DFT results

Task: estimate the rVV10 result for a two-dimensional crystal of Nb3TeCl7 [P-3m1] (2 layers).
Answer: hole mass (harmonic mean over directions) 2.775 m_e

Task: estimate the r2SCAN+rVV10 result for AgInSeS [Cc].
Answer: field gradient Vzz (Se) -16.8 ×10²¹ V/m², field gradient's asymmetry (Se) 0.63, field gradient Vzz (S) -6.61 ×10²¹ V/m², field gradient's asymmetry (S) 0.81, quadrupole coupling size (S) 11.1 MHz and highest NQR line (S) 6.12 MHz

Task: estimate the r2SCAN result for La2Cu6P3 [P-62m].
Answer: unscreened plasma energy of free electrons 3.27 eV, least unscreened plasma energy over polarisations 3.12 eV, lowest plasmon 14.97 eV, sunlight absorbed by an opaque piece 52 %, daylight through a 10 nm film 31 % and width of hyperbolic range 0.00 eV

Q: What does r2SCAN give for TaAu2 [I4/mmm]?
A: The shear modulus is 37 GPa and the Young's modulus is 104 GPa.

Task: estimate the HSE06 result for K3Sr2MoO6 [C2/m].
Answer: calculated least direct gap 2.00 eV

Task: estimate the r2SCAN result for Ba2PtGa3 [Pmm2].
Answer: elastic constant (C11) 89.7 GPa, elastic constant (C12) 22.3 GPa, elastic constant (C13) 42.5 GPa, elastic constant (C22) 69.4 GPa, elastic constant (C23) 32.7 GPa and elastic constant (C33) 88.7 GPa

Task: estimate the r2SCAN result for Y6AgZn5 [Cmmm].
Answer: states at the Fermi level per eV per atom of its element (Y 4d) 1.19, states at the Fermi level per eV per atom of its element (Ag 4d) 0.074 and states at the Fermi level per eV per atom of its element (Zn 3d) 0.018

Task: estimate the PBEsol result for Ga3Al2N3Sb2 [Cm].
Answer: volume 17.3 Å³ per atom

Q: What does r2SCAN+U give for BiMg2MnO6 [Cmcm]?
A: The Curie Weiss temperature is 3.2 K.

Task: estimate the r2SCAN result for Dy3ReO7 [C2221] (remark: 4f moments left out).
Answer: log moment slope with log volume 0.14 and hydrostatic bulk modulus 156 GPa

Task: estimate the r2SCAN result for Sr3O2(AsO4) [Cmc21].
Answer: elastic constant (C11) 108 GPa, elastic constant (C12) 33.5 GPa, elastic constant (C13) 51.3 GPa, elastic constant (C22) 82.9 GPa, elastic constant (C23) 50.0 GPa and elastic constant (C33) 107 GPa

Task: estimate the HSE06+SOC result for CB electrons in CuZn2AlTe4 [I-42m].
Answer: Seebeck coefficient at 300 K (doping 1e+18 per cm³) -251 μV/K, Seebeck coefficient at 300 K (doping 1e+19 per cm³) -116 μV/K, Seebeck coefficient at 300 K (doping 1e+20 per cm³) -80 μV/K and Seebeck coefficient at 300 K (doping 1e+21 per cm³) -53 μV/K

Q: What does r2SCAN+rVV10 with HSE06 band edges give for the CaSe (100)/LiZnP (110) heterojunction, coincidence cell 2?
A: The valence offset (film less substrate) is -1.02 eV and the conduction offset (film less substrate) is -0.0291 eV.

Task: estimate the RPA+ on r2SCAN's orbitals result for F migration by the interstitial mechanism in MgO (rock-salt, charge +1) (remark: At the highest saddle the closed shell isn't the lowest electronic state; this method missed its lab check).
Answer: migration barrier (in all three dimensions) 2.75 eV

Q: What does rVV10 give for ZnPSeS2 [C2/m]?
A: The bulk modulus is 32 GPa.

Task: estimate the r2SCAN result for ScPd4Au4 [I4/mmm].
Answer: nearest neighbours (Sc–Pd) 2.80 Å and nearest neighbours (Pd–Au) 2.81 Å

In experiments on unstrained Mo (Im-3m), the resistivity is 5.3 μΩ cm (295 K, bulk pure metal) and the resistivity is 5.6 μΩ cm. In experiments on unstrained Mo (bcc, Im-3m), the electron–phonon coupling constant is 0.41 (by McMillan's formula, from McMillan equation with mu* = 0.13).
Task: estimate the r2SCAN result for Mo [Im-3m] (+1.6% biaxial strain in the (111) plane, other dimensions held).
Answer: resistivity from phonons at 300 K (in the basal plane) 6.152 μΩ cm, resistivity from phonons at 300 K (along c) 6.129 μΩ cm, electron-phonon coupling constant λ 0.440 and electrons' mean free path at 300 K 12.27 nm

Task: estimate the r2SCAN result for Ca2Zn5Ge3 [Ibam].
Answer: permittivity at 633 nm (ε1) 7.6 and permittivity at 633 nm (ε2) 23

Q: What does HSE06 give for a vacancy on the oxygen sublattice (V_O) in corundum-type Mg4Nb2O9 (site 6f at 0.29 0 0.25) (remark: further charges may be stable)?
A: The transition level above valence band (+2/+1) is 3.18 eV, the transition level below conduction band (+2/+1) is 2.09 eV, the transition level above valence band (+1/0) is 3.62 eV and the transition level below conduction band (+1/0) is 1.65 eV.

Task: estimate the HSE12 result for inverse Heusler Mn2FeGa [F-43m] (remark: doubtful; without LO-TO splitting).
Answer: highest zone-center phonon frequency 220 cm⁻¹

Q: What does HSE06 give for CaTa3ON5 [P1]?
A: The net magnetic moment is 0.00 μB per atom.

Task: estimate the r2SCAN result for Eu3Y(PO4)4 [Cm].
Answer: calculated band gap 0.63 eV

Task: estimate the PBEsol result for Cd2Sn2S3Se [Cm].
Answer: lowest optical phonon at the zone centre (negative if imaginary) 40.84 cm⁻¹, mean electronic relative permittivity 12.51 and long-wavelength refractive index (mean over directions) 3.537

Q: What does r2SCAN give for the (10-14) surface of MgCdO2 [R-3m]?
A: The surface ionization energy is 5.13 eV.